r2SCAN+U run on FeBiSrBaO6 [F-43m, cubic] finished: largest atomic moment = 3.92 μB, magnetisation = 0.00 T, lead of parallel spins over the best other order = -129 meV per magnetic atom
r2SCAN run on TiO2 [Fm-3m], on the lattice of HfO2 finished: hole mass (harmonic mean over directions) = 0.575 m_e; vs expt.: unstrained TiO2 (anatase, I41/amd): hole mass = 0.8 m_e
r2SCAN run on Co5Lu [F-43m, cubic] finished: formation energy = -0.04 eV per atom
r2SCAN+U run on Co2Cs5O7 [Cmce, orthorhombic] finished: magnetic moment = 0.07 μB per atom